Formula, Space group, Case, Functional, Remark, Result, expt.
Cs2UO2(P2O7), Pmmn, -, r²SCAN shifted to the HSE06 gap, -, onset of direct absorption at 1 per μm 4.63 eV; calculated onset above band gap 0.27 eV; onset of direct absorption at 10 per μm 4.96 eV; direct absorption at 589 nm 0.00 per μm; efficiency of an ideal solar cell 0.5 μm thick by direct absorption 0.0 %, -
YSF, Pnma, -, HSE, -, calculated band gap 4.17 eV, -
Sr₃Ca₂Ge, "P4₁32, no. 213", "wavelength: 633, thickness: 10", r²SCAN, -, yellowness b* 6; chroma C* 7; share of sunlight that a flat surface absorbs 41 %; transmittance of daylight through a film 10 nm thick 48 %; width of the hyperbolic range of photon energy 0.00 eV; contrast of the reflectance between polarisations at 633 nm 0 points, -
Ca₄AsSe₂I, "P2/m, no. 10", -, r²SCAN+rVV10 shifted to the HSE06 gap, -, refractive index at long wavelengths 2.42; electronic permittivity 5.86; refractive index at 589 nm 2.65; birefringence at long wavelengths 0.059; birefringence at 589 nm 0.189; onset of direct absorption at 1 per μm 1.71 eV, -
Sr2MnAlO5, Ima2, -, r²SCAN+U, -, highest mode slope 5.1 cm-1/GPa; highest mode Gruneisen parameter 0.82; least Gruneisen parameter of modes from 50 cm-1 0.3; bulk modulus 129 GPa, -
Ti2MoS5Se, P3m1, -, GFN1-xTB (tight binding), doubtful: it relaxed to a cell whose proportions differ from the given one's by over 8%, lowest optical phonon at the zone centre (negative if imaginary) 18.97 cm⁻¹, -
baddeleyite-type NbNO, P21/c, -, r²SCAN, -, lowest optical phonon at the zone centre (negative if imaginary) 152.1 cm⁻¹; mean lattice thermal conductivity at 300 K 20.03 W/(m K); mean lattice thermal conductivity at 300 K with a single isotope of each element 20.05 W/(m K), -
Sc₄Pd₂Ag, "R3̄m, no. 166", -, r²SCAN, -, resistivity times mean free path along worst axis 16.2 ×10⁻¹⁶ Ω m², -
CaCo₂F₆(101̄0) surface, "P3̄1m, no. 162", "terminated by CoF₂ over CaF₂, from the bulk band edges", r²SCAN+U, -, surface ionization energy 6.20 eV, -
RbHoO₂, "R3̄m, no. 166", -, r²SCAN, -, "rms displacement at 298 K (Rb, c) 0.100 Å; rms displacement at 298 K (Rb, perpendicular to c) 0.106 Å; rms displacement at 298 K (Ho, c) 0.074 Å; rms displacement at 298 K (Ho, perpendicular to c) 0.061 Å; rms displacement at 298 K (O, c) 0.083 Å; rms displacement at 298 K (O, perpendicular to c) 0.078 Å", -
rock-salt SrO, Fm-3m, -, vdW-DF2, -, elastic constant C33 159 GPa; elastic constant C44 53.8 GPa; elastic constant C66 53.8 GPa, "C44 59 GPa (rock salt, single crystal)"
Sr2LaBiO6, C2/m, -, r²SCAN, -, quadrupole coupling size (La) 38.1 MHz; highest NQR line (La) 8.14 MHz; field gradient Vzz (Bi) -3.39 ×10²¹ V/m²; field gradient's asymmetry (Bi) 0.25; quadrupole coupling size (Bi) 34.6 MHz; highest NQR line (Bi) 5.74 MHz, -